| Compound | Symmetry | Method | Result |
|---|---|---|---|
| Zn2PCl | P-4m2 | DFT (LDA) | volume of the conventional unit cell (Z = 1) 92.36 Å³ |
| sodium scandium telluride (NaScTe<sub>2</sub>) | R-3m | PET-OMat-S (machine-learned potential) | unit cell volume (hexagonal axes) 352.9 Å³; number of formula units Z 3 |
| Cl<sub>3</sub>I<sub>3</sub>La<sub>2</sub> | P-6 | r²SCAN+rVV10 | unit cell volume 253.8 Å³; number of formula units Z 1; volume per atom 31.73 Å³ |
| BaZn<sub>2</sub> intermetallic | C2/m | DFT-r2SCAN | unit cell volume 340.0 Å³; number of atoms in the cell 12 |
| MgCu2-type Fe<sub>2</sub>Sc | - | DFT-PBEsol | unit cell volume 322.9 Å³; number of formula units Z 8; volume per atom 13.45 Å³ |
| B<sub>3</sub>Be<sub>2</sub>C<sub>2</sub>N<sub>7</sub> | P1 | rev-vdW-DF2 | cell volume 84.70 Å³; number of formula units Z 1; volume per atom 6.050 Å³ |
| iron cobalt germanide (FeCo<sub>2</sub>Ge) | P4/mmm | MACE-MPA-0 (machine-learned potential) | cell volume V (Z = 1) 46.96 Å³ |
| strontium silver arsenide (SrAgAs) | P6<sub>3</sub>/mmc | DFT-PBEsol | volume of the unit cell (Z = 2) 144.4 Å³ |
| beta-iron selenide | P4/nmm | LAK | unit-cell volume (4 atoms) 94.12 Å³; volume per atom 23.53 Å³ |
| TiZn<sub>3</sub> intermetallic | Fm-3m | rev-vdW-DF2 | cell volume 233.4 Å³; number of atoms in the cell 16 |
| scandium copper tin sulfide (ScCuSnS<sub>3</sub>) | Cmc2<sub>1</sub> | DFT-r2SCAN | volume of the unit cell (24 atoms) 489.5 Å³ |
| Ca2GeO4 | Cmcm | r²SCAN0 | unit-cell volume (Z = 4) 386.7 Å³ |
| nickel germanide (NiGe) | Pm-3m | DFT-PBEsol | volume of the conventional unit cell 25.16 Å³; number of formula units Z 1 |
| ferroelectric lithium tantalate | R3c | DFT-PBEsol | unit cell volume (hexagonal axes) 315.8 Å³; number of formula units Z 6 |
| Ta3Ru4Cu | Pmmm | HISS | volume of the unit cell (Z = 1) 118.9 Å³ |
| Cd<sub>4</sub>Se<sub>3</sub>Te | R-3m | HISS | unit cell volume (hexagonal axes) 575.3 Å³; number of formula units Z 3; volume per atom 23.97 Å³ |
| θ-Al<sub>2</sub>Cu | I4/mcm | EAM (force field) | unit cell volume (Z = 4) 176.6 Å³ |
| WZnAl<sub>2</sub> intermetallic | I-4m2 | DFT-HSE06 | unit cell volume 116.7 Å³; number of atoms in the cell 8 |
| K2AgP | Cmcm | DFT-PBE | unit cell volume 465.0 Å³; number of atoms in the cell 16 |
| GdMg<sub>6</sub>NO<sub>11</sub>Sr<sub>5</sub> | P-1 | DFT-r2SCAN | cell volume 633.1 Å³; number of atoms in the cell 48 |
| niobium aluminum nitride (Nb<sub>4</sub>AlN<sub>5</sub>) | R-3m | DFT (LDA) | unit-cell volume (hexagonal axes, 30 atoms) 298.9 Å³; volume per atom 9.964 Å³ |
| silver thallium selenide (AgTlSe) | Pnma | DFT-PBE | conventional cell volume (Z = 4) 304.8 Å³ |
| AgAlGaNaO<sub>4</sub> | I-4 | DFT-HSE06 | conventional cell volume 207.5 Å³; number of atoms in the cell 16 |
| titanium(III) sulfide (Ti<sub>2</sub>S<sub>3</sub>) | P-31c | DFT-r2SCAN | volume of the unit cell 353.8 Å³; number of formula units Z 4 |